Compound & Space group & System & Functional & Remark & Result & lab value \\
\hline
ζ-vanadium pentoxide & - & - & r²SCAN shifted to the HSE06 gap & - & RI (long-wavelength limit) 2.27; high-frequency dielectric constant ε$_∞$ 5.14; optical constant n at 589 nm 2.39; long-wavelength Δn 0.109; Δn(589 nm) 0.113; Abbe number (ν$_d$) 13 & V2O5 (Pmmn): refractive index 2.42, electronic permittivity 4 \\
SiO$_2$(110) [I$\bar{4}$2d] deposited on rhombohedral CaCN$_2$(01$\bar{1}$2) & - & - & r²SCAN+rVV10 & - & work of separation 1.02 J/m^2; shortest distance across the interface 1.75 angstrom; interface dipole barrier 1.32 eV & - \\
rocksalt sodium chloride & Fm$\bar{3}$m & - & r²SCAN+D4 & - & transverse optical phonon frequency at the Γ point 178 cm^-1 & zone-centre TO phonon 164 cm⁻¹ (cubic) \\
Ag2ZnSiSe4 & I-4 & self-trapped electron & r2SCAN & no self-trapped carrier was found & trapping energy 0.00 eV & - \\
triclinic ZnFe$_2$V$_3$O$_{11}$ (zinc iron vanadium oxide) & P$\bar{1}$ & - & r²SCAN+U & - & hull distance 18 meV per atom; density 4.03 g/cm3 & - \\
(1 0 $\bar{1}$) monoclinic BeGeSi$_{29}$N$_{40}$ surface & Pm & - & r2SCAN & may be polar & surface formation energy 2.57 J/m^2 & - \\
argutite (germanium dioxide) & - & Si-for-Ge substitution, in the growth that favours it most & r²SCAN with HSE06 band edges & - & defect formation energy with E$_F$ halfway between the VBM and CBM 0.61 eV & - \\
triclinic (C$_2$H$_6$OS)(CH$_2$Cl$_2$) & P$\bar{1}$ & - & r²SCAN+rVV10 & - & bandgap pressure coefficient α$_P$ -86.3 meV/GPa; calculated volume deformation potential of the band gap a$_V$ 0.84 eV; calculated slope of the minimum direct gap vs. ln(V/V$_0$) 0.92 eV; bulk modulus −V(∂P/∂V) 9.8 GPa & - \\
Dy2O3 & Ia-3 & interstitial Cr & r²SCAN with HSE06 band edges & further charges may be stable; 4f levels left out & (3+/4+) thermodynamic transition level above the valence band edge 0.72 eV; (3+/4+) thermodynamic transition level below the conduction band edge 4.77 eV; (2+/3+) thermodynamic transition level above the valence band edge 3.15 eV; (2+/3+) thermodynamic transition level below the conduction band edge 2.33 eV; (+/2+) thermodynamic transition level above the valence band edge 3.95 eV; (+/2+) thermodynamic transition level below the conduction band edge 1.53 eV & - \\
YAsTe & P4/nmm & - & MACE-MPA-0 (machine-learned potential) & - & softest optical mode frequency at q = 0 (negative if unstable) -151.3 cm^-1 & - \\
cubic TaC(100) deposited on hexagonal HfB$_2$(10$\bar{1}$1), fit 3 & - & - & r²SCAN+rVV10 & - & work of separation 3.01 J/m^2; shortest distance across the interface 1.58 angstrom; V$_{CPD}$ -0.726 eV & - \\
Rb2Li2PuO4 & C2/m & - & r²SCAN+U & - & ΔH$_f$ -2.37 eV/atom & - \\
monoclinic Ni$_5$Cu$_2$Zn$_2$ intermetallic & C2/m & - & r2SCAN & - & magnetization M 0.12 μB/atom & - \\
cubic hafnium(IV) nitride & I$\bar{4}$3d & interstitial Hf & r²SCAN with HSE06 band edges & further charges may be stable & zero-phonon line (ZPL) for hole capture at q = +3 1.20 eV; lattice relaxation energy for hole capture by the +3 charge state 0.34 eV; mean phonon energy of the q → q + 1 hole-capture transition with q = +3 65 meV; classical hole capture barrier (q = +3) 0.54 eV; vertical emission energy for radiative hole capture by the +3 state 0.86 eV; spectral width of the emission at T = 300 K (h⁺ capture, initial q = +3) 0.38 eV & - \\
Zn0.625Cd0.375Te & P63mc & random alloy & HSE06 & - & calculated band gap with SOC 1.72 eV; calculated bowing constant of the band gap 0.35 eV & - \\
tetragonal SrMn$_2$Co$_2$Al$_2$Sn$_2$ & P4mm & - & r2SCAN & - & density 6.06 g/cm3; energy relative to the most stable decomposition products 214 meV per atom; cohesive energy 3.74 eV/atom; DOS at the Fermi level 0.43 per eV per atom & - \\
α-silicon nitride & - & interstitial Ta atom & DD-RSH-CAM & further charges may be stable & no-phonon line energy for electron trapping by the defect in charge state +2 3.86 eV; Franck–Condon shift for electron capture at charge +2 0.57 eV; average phonon energy ⟨ħω⟩ for electron trapping at a defect of charge +2 86 meV; lower bound on the electron–phonon coupling strength (Huang–Rhys S) for electron capture at defect charge +2 6.6; classical NMP barrier (e⁻ capture, initial charge state +2) 4.73 eV; peak photon energy emitted if electron capture by the +2 charge state is radiative 3.28 eV & - \\
monoclinic YCuPbS$_3$ (yttrium copper lead sulfide) & P2$_1$/m & - & HSE06 & - & calculated band gap 2.48 eV & - \\
orthorhombic ZrCuGa intermetallic & Imm2 & - & r2SCAN & - & Zr 4d orbital occupancy per atom 3.1; mean energy of the filled zirconium 4d states measured from the Fermi level -1.96 eV; Cu 3d orbital occupancy per atom 9.6; mean energy of the filled copper 3d states measured from the Fermi level -3.40 eV; Ga 4s orbital occupancy per atom 1.2; mean energy of the filled gallium 4s states measured from the Fermi level -6.78 eV & - \\
orthorhombic LiRuO$_3$ (lithium ruthenium oxide) & Pnma & - & HSEsol & - & density of states N(E) averaged over approximately E$_F$ ± 0.4 eV 0.397 states/eV per atom & - \\
tetragonal Ba$_8$P$_4$OF$_2$ & I4/mmm & - & r²SCAN+rVV10 shifted to the HSE06 gap & - & RI (long-wavelength limit) 2.57; high-frequency dielectric constant ε$_∞$ 6.62; optical constant n at 589 nm 2.90; long-wavelength Δn 0.078; Δn(589 nm) 0.008; direct-transition absorption onset at α = 1 × 10⁴ cm⁻¹ 1.44 eV & - \\
orthorhombic Sr$_2$MgPt$_2$ intermetallic & Immm & - & r2SCAN & - & elastic tensor component C$_{11}$ 111 GPa; elastic tensor component C$_{12}$ 54.3 GPa; elastic tensor component C$_{13}$ 44.1 GPa; elastic tensor component C$_{22}$ 110 GPa; elastic tensor component C$_{23}$ 34.1 GPa; elastic tensor component C$_{33}$ 94.2 GPa & - \\
monoclinic Tl$_2$LaHoS$_4$ (thallium lanthanum holmium sulfide) & P2/m & - & r²SCAN+rVV10 shifted to the HSE06 gap & 4f levels left out & calculated offset of the absorption onset above the band gap 0.98 eV; direct-transition absorption onset at α = 10 × 10⁴ cm⁻¹ 3.73 eV; direct absorption coefficient at 589 nm 0.00 per μm; limiting efficiency of a 0.5-micrometre-thick solar cell based on the direct absorption spectrum 3.2 % & - \\
cubic SrZrRhAl intermetallic & F$\bar{4}$3m & - & PET-OMat-S (machine-learned potential) & - & ΔH$_f$ -0.08 eV/atom & - \\
trigonal CV$_2$ & P$\bar{3}$m1 & - & LDA & - & density of states N(E) averaged over approximately E$_F$ ± 0.2 eV 0.566 states/eV per atom & - \\
tetragonal MgHgSn$_2$As$_4$ (magnesium mercury tin arsenide) & I$\bar{4}$ & at 300 K & r²SCAN+rVV10 & - & lattice component of thermal conductivity (κ$_l$) 2.4 W/(m·K); lattice contribution to thermal conductivity in the isotopically pure limit 2.4 W/(m·K); polycrystalline lattice thermal conductivity (100 nm grain size) 1.3 W/(m·K); phonon thermal diffusivity D$_{ph}$ 1.7 mm²/s; C$_V$ per unit volume 1.41 MJ/(m³ K); heat-capacity-weighted anharmonic linewidth-to-frequency ratio in percent 1.9 & - \\
trigonal HfZrMo$_2$N$_4$ (hafnium zirconium molybdenum nitride) & P3m1 & - & rev-vdW-DF2 & - & density 8.128 g/cm3; average distance from each atom to its closest neighbor 2.083 angstrom; a-axis lattice constant 3.146 angstrom; length of lattice vector c 12.34 angstrom; mean bond length between the Mo site and its 3 nearest neighbours 2.035 angstrom & - \\
cubic potassium hexachloromanganate(IV) & Fm$\bar{3}$m & - & r²SCAN+U and HSE06 & - & centre of the most intense infrared absorption band 352 cm^-1; integrated intensity of the strongest infrared absorption band 669 km/mol; sum of infrared (IR) band intensities 959 km/mol; largest ω$_{LO}$ among the polar modes 373 cm^-1 & - \\
trigonal ordered Cd$_{0.875}$Zn$_{0.125}$Te & P3m1 & - & DD-RSH-CAM & - & calculated E$_g$^dir 1.839 eV & - \\
tetragonal Ho$_2$Au$_2$Sn intermetallic & P4$_2$/mnm & - & r2SCAN & - & average Bader charge of Ho 1.67 e; average Bader charge of Au -1.45 e; average Bader charge of Sn -0.44 e & - \\
MgRh2PdBi2 & Cmmm & (110) surface & r2SCAN & - & surface formation energy 0.67 J/m^2 & - \\
Hf2Ta3Pt & R-3m & - & HSE06 & - & density of states N(E) averaged over approximately E$_F$ ± 0.2 eV 0.586 states/eV per atom; shear modulus (VRH average) 83.25 GPa; aggregate Young's modulus Y (VRH) 217.4 GPa; elastic stiffness coefficient c$_{11}$ 282.3 GPa; elastic stiffness coefficient c$_{12}$ 106.3 GPa; elastic stiffness coefficient c$_{13}$ 148.9 GPa & - \\